With rev-vdW-DF2, we obtain for Ba2IrZnN (P4/mmm) a volume of the unit cell of 128.6 Å³, a number of atoms in the cell of 5 and a volume per atom of 25.72 Å³.
Calculations on Pd3Au2Al4 (C2/m) with r²SCAN yield a unit cell volume of 270.2 Å³ and a number of atoms in the cell of 18.
Calculations on Mg5S4Te (I-4m2) with PBEsol yield a unit cell volume of 488.1 Å³ and a number of formula units Z of 2.
With r²SCAN, we obtain for La4BiAs2Te (P2/m) a unit cell volume of 259.5 Å³ and a number of formula units Z of 1.
With r2SCAN+D3(BJ), we obtain for AsF5 (P63/mmc) (remark: doubtful) a unit cell volume (Z = 2) of 165.2 Å³ and a volume per atom of 13.76 Å³.
With rev-vdW-DF2, we obtain for Mg2Ga2Te2Se3 (P-3m1) a unit cell volume of 233.9 Å³ and a number of formula units Z of 1.
With SevenNet-l3i5 (machine-learned potential), we obtain for SnGeSi2O8 (P1) a conventional cell volume (12 atoms) of 223.6 Å³ and a volume per atom of 18.63 Å³.
Calculations on KMgSb (P4/nmm) with PBE yield a unit cell volume (Z = 2) of 195.2 Å³ and a volume per atom of 32.53 Å³.
Calculations on W2Ti (Cmmm) with MACE-MPA-0 (machine-learned potential) yield a volume of the conventional unit cell of 192.1 Å³ and a number of formula units Z of 4.
With r2SCAN+D3(BJ), we obtain for BiOI (Pnma) a cell volume (Z = 4) of 307.2 Å³ and a volume per atom of 25.60 Å³.
With rVV10, we obtain for SiH3Cl (Cmc21) a cell volume of 297.3 Å³ and a number of atoms in the cell of 20.
Calculations on NaCaLaBr6 (P3) with PET-MAD-S 1.6 (machine-learned potential) yield a cell volume (9 atoms) of 253.4 Å³ and a volume per atom of 28.15 Å³.
With r²SCAN, we obtain for Hf2TaRe3 (P4332) a volume of the unit cell of 425.3 Å³ and a number of formula units Z of 4.
With LDA, we obtain for In2Ga3P2Sb3 (Imm2) a conventional cell volume of 532.2 Å³ and a number of formula units Z of 2.
With PBEsol, we obtain for layered perovskite K2SrTa2O7 a unit cell volume of 343.3 Å³ and a number of formula units Z of 2.
With GFN1-xTB (tight binding), we obtain for AgCl (P63mc) a unit-cell volume of 110.7 Å³ and a number of formula units Z of 2.
Calculations on HfCu3Zn (P21/m) with r²SCAN yield a volume of the unit cell (10 atoms) of 139.5 Å³.
Calculations on In3GaP4O16 (C2) with PET-OMat-S (machine-learned potential) yield a unit cell volume (48 atoms) of 472.2 Å³.
With r2SCAN+U, we obtain for La2Cu2O5 (C2/c) a unit-cell volume (Z = 12) of 1403 Å³.
Calculations on W3Pt (Pm-3n) with r²SCAN yield a cell volume of 125.4 Å³ and a number of formula units Z of 2.
Calculations on BaSr2Ru3O9 (R3m) with PBEsol yield a unit cell volume (hexagonal axes, Z = 3) of 580.6 Å³ and a volume per atom of 12.90 Å³.
Calculations on spinel Ge3N4 with PET-OMAD-S (machine-learned potential) yield a volume of the unit cell (56 atoms) of 556.7 Å³.
Calculations on ordered PbS0.5Se0.5 (R-3m) with MACE-MPA-0 (machine-learned potential) yield a volume of the unit cell (hexagonal axes) of 344.6 Å³ and a number of atoms in the cell of 12.
With PBEsol, we obtain for Na2TlInBr4 (P2/m) a cell volume V of 243.1 Å³ and a number of atoms in the cell of 8.
Calculations on W2C (I4/mcm) with PBEsol yield a unit cell volume of 141.1 Å³ and a number of atoms in the cell of 12.
With PET-OMAD-S (machine-learned potential), we obtain for NbW (P4/nmm) a unit cell volume of 66.23 Å³ and a number of atoms in the cell of 4.
Calculations on CsNaF2 (P4/mmm) with PBEsol yield a volume of the unit cell of 86.49 Å³ and a number of formula units Z of 1.
Calculations on ordered W0.5Mo0.5S2 (C2/m) with PBE+D3(BJ) yield a volume of the unit cell of 417.1 Å³ and a number of atoms in the cell of 24.
With rev-vdW-DF2, we obtain for CuPbO2 (P4mm) a unit cell volume (4 atoms) of 59.56 Å³.
Calculations on PdIn2 (Fm-3m) with PBEsol yield a volume of the unit cell (Z = 4) of 257.0 Å³ and a volume per atom of 21.42 Å³.
Calculations on Mn2Fe6N9H (R3m) with r²SCAN yield a unit cell volume (hexagonal axes, 54 atoms) of 550.8 Å³ and a volume per atom of 10.20 Å³.
With r²SCAN, we obtain for Zn2Ge2Sb3P (C2) a cell volume of 416.8 Å³ and a number of formula units Z of 2.